Computed values

crystal, space group, method, tuned percentage of short-range HF exchange [%], Wannier function spread (tuning orbital) [Å²]
MgMoSeO6, P2_12_12, an optimally tuned hybrid (PBE-based), 20.4, 1.16